DFT results

- δ-molybdenum mononitride (P6₃mc): PET-MAD-S 1.6 (machine-learned potential) unit-cell volume 161.0 Å³, number of atoms in the cell 16
- PdFeO₂ (R3̄m): r2SCAN+U unit-cell volume (hexagonal axes, Z = 3) 140.8 Å³
- Ba₃GeS₄ (Pm3̄m): optB88-vdW unit-cell volume 249.6 Å³, number of formula units Z 1
- Na6TeO6 (P21/c): r2SCAN unit-cell volume 335.7 Å³, number of atoms in the cell 26